Simulation summary

formula & symmetry & case & experimental value & theory & remark & result \\
\hline
Sr2Sc2O5 & C2/m & - & - & DFT-HSE06 & - & calculated smallest direct gap 5.255 eV \\
Be$_2$HgSSe$_2$ & P3m1, trigonal & - & - & DFT (LDA) & - & calculated smallest direct gap 0.547 eV \\
α-WLa$_2$O$_6$ & - & (001)-plane biaxial strain: -2.25%, cell clamped out of plane & - & optB88-vdW & - & calculated smallest direct gap 3.028 eV \\
H3F2 & P1 & at 4.5 GPa & - & DD-r2SCANH & - & calculated smallest direct gap 14.86 eV \\
AlBNP & C2/m & - & - & mBJ & - & calculated smallest direct gap 2.361 eV \\
Sb2AsS2 & C2/m & - & - & rVV10 & - & calculated smallest direct gap 0.269 eV \\
NS$_2$ & P4$_2$nm, tetragonal & at 8 GPa & - & HSE06+D3(BJ) & - & calculated smallest direct gap 1.701 eV \\
CaMg2Te3 & Immm & - & - & DFT-PBEsol & - & calculated smallest direct gap 1.701 eV \\
Mg$_2$SrTeO$_6$ & R$\bar{3}$, rhombohedral & - & - & GW (G0W0@HSE06) & - & calculated smallest direct gap 6.675 eV \\
Zn$_3$Pb$_3$S$_2$Se$_4$ & Cm, monoclinic & - & - & r2SCANh & - & calculated smallest direct gap 1.875 eV \\
barium hexafluorogermanate & R$\bar{3}$m, rhombohedral & - & - & r2SCANh & - & calculated smallest direct gap 8.114 eV \\
C6H6In2F2O4 & P-1 & at 2 GPa & - & DD-RSH-CAM & - & calculated smallest direct gap 5.794 eV \\
AlKCs$_2$F$_6$ & Fm$\bar{3}$m, cubic & fixed Cs$_2$KSbF$_6$ cell & - & DFT-HSE06 & - & calculated smallest direct gap 7.555 eV \\
Si$_2$CGe & I$\bar{4}$2d, tetragonal & - & - & DFT (LDA) & - & calculated smallest direct gap 0.518 eV \\
BiSc$_2$LiO$_6$ & R3, rhombohedral & at 8 GPa & - & DFT-PBEsol & - & calculated smallest direct gap 2.209 eV \\
Li3ClI2 & Imm2 & +1.5% biaxial strain in the (001) plane & - & HSE12s & - & calculated smallest direct gap 5.313 eV \\
ScInN2 & R-3m & +1.5% biaxial strain in the (0001) plane & - & DFT-HSE06 & - & calculated smallest direct gap 2.592 eV \\
AlCdSiN$_3$ & P2$_1$, monoclinic & (100)-plane biaxial strain: +3%, cell clamped out of plane & - & DFT-HSE06 & - & calculated smallest direct gap 3.725 eV; energy relative to the unstrained cell 28.67 meV/atom; mean in-plane stress, positive in tension 12.79 GPa \\
GaCsTe$_2$ & Ama2, orthorhombic & [100]–[001] shear strain: +0.75% & - & DFT-r2SCAN & - & calculated smallest direct gap 1.793 eV \\
niobium pentoxide & C2/m, monoclinic & - & Nb2O5 (orthorhombic, Pbam): band gap = 3.5 eV & DFT-HSE06 & doubtful: a label or description may not fit the structure that was computed & calculated smallest direct gap 4.142 eV \\
GaSc$_2$N$_3$ & Immm, orthorhombic & ε$_{biax}$ = +1.2% in the (001) plane & - & DFT-PBEsol & - & calculated smallest direct gap 1.738 eV \\
orthorhombic antimony trisulfide & - & - & smallest direct gap = 1.72 eV (single crystal, optical absorption) & TASK & - & calculated smallest direct gap 2.086 eV \\